According to ensemble Monte Carlo (on r²SCAN's valleys corrected by HSE06), Cd2Si3Se6S2 [P2] (bands: hse06, direction: fastest, kelvin: 300, field: 100, length: 50) has a mean velocity of electrons over their first 50 nm at 100 kV/cm of 0.97 10⁷ cm/s and an electron mobility along the field by Monte Carlo of 160 cm²/(V s).